Computed values

DFT (r2SCAN) run on Mo₃Nb₂W₂ (No. 12) finished: mean atoms-in-molecules (AIM) charge on Nb = 0.58 e, mean atoms-in-molecules (AIM) charge on W = -0.33 e, mean atoms-in-molecules (AIM) charge on Mo = -0.16 e